Computed values

perovskite YTiO<sub>3</sub> by r2SCAN+D4 => unit cell volume (20 atoms) 228.6 Å³
IrCu2Ti (space group F-43m) by SevenNet-0 (machine-learned potential) => unit cell volume (Z = 4) 217.0 Å³